Simulation summary

With r2SCAN meta-GGA, we obtain for Mg$_2$Si [No. 62] a net moment of 0.0 μB/atom.
Calculations on Li$_3$CeU$_2$Se$_6$ [No. 12] with r2SCAN meta-GGA yield a net moment of 0.0 μB/atom.
Calculations on Ru2Co3Ga [Cmmm] (on the lattice of Fe2Co3Ga) with DFT (PBEsol) yield a net moment of 0.5 μB/atom.
Calculations on Sr3(AsO4)2 [R-3m] with r2SCAN meta-GGA yield a net moment of 0.0 μB/atom.
With r2SCAN meta-GGA, we obtain for MoCrAl [No. 107] a net moment of 0.0 μB/atom.
With HSE06 hybrid DFT, we obtain for the (100) surface plane of BaCoO$_3$ [No. 63] (11.4 Å slab) a net moment of 0.6 μB/atom.
Calculations on τ-Hf$_2$Co$_{21}$B$_6$ with r2SCAN meta-GGA yield a net moment of 0.9 μB/atom.
Calculations on FeNi3Pt [P-1] with r2SCAN meta-GGA yield a net moment of 1.1 μB/atom.
With r2SCAN+rVV10, we obtain for Li$_4$Pm$_2$TlIn [No. 123] (remark: 4f moments left out) a net moment of 0.0 μB/atom.
Calculations on Ba3CoN3 [P63/m] with r2SCAN meta-GGA yield a net moment of 0.0 μB/atom.
Calculations on RbCd$_{26}$S$_{26}$F [No. 225] with r2SCANh yield a net moment of 0.0 μB/atom.
Calculations on TlAgMnSnCl$_6$ [No. 146] with r2SCAN meta-GGA yield a net moment of 0.5 μB/atom.
With r2SCAN+U, we obtain for Ba$_3$NpTi$_2$O$_9$ [No. 164] a net moment of 0.0 μB/atom.
Calculations on ZrMn$_2$Pt$_9$ [No. 123] with r2SCAN meta-GGA yield a net moment of 0.8 μB/atom.
With PBEsol+SOC, we obtain for Np$_2$TaRh$_9$ [No. 164] a net moment of 0.2 μB/atom.
Calculations on SiO(SO$_3$) [No. 14] with r2SCAN+rVV10 yield a net moment of 0.0 μB/atom.
With r2SCAN+rVV10, we obtain for C$_6$H$_{18}$Cl$_2$CoN$_{18}$O$_4$ [No. 1] a net moment of 0.0 μB/atom.
Calculations on TiNi$_5$Zn$_4$ [No. 123] with r2SCAN meta-GGA yield a net moment of 0.0 μB/atom.
With r2SCAN meta-GGA, we obtain for Sc$_5$Pd$_2$In$_4$ [No. 55] a net moment of 0.0 μB/atom.
Calculations on YTi$_2$Zn$_9$ [No. 166] with r2SCAN meta-GGA yield a net moment of 0.2 μB/atom.
Calculations on Fe$_3$Rh$_2$Ga [No. 71] with r2SCAN meta-GGA yield a net moment of 1.6 μB/atom.
With DFT (PBEsol), we obtain for VFeSb [No. 194] (+3% uniaxial strain parallel to [1$\bar{1}$00]) (remark: doubtful) a net moment of 0.0 μB/atom.
With r2SCAN meta-GGA, we obtain for NpBPO [Pmc21] a net moment of 0.0 μB/atom.
With r2SCAN+U, we obtain for YPtGaO5 [Pbam] a net moment of 0.0 μB/atom.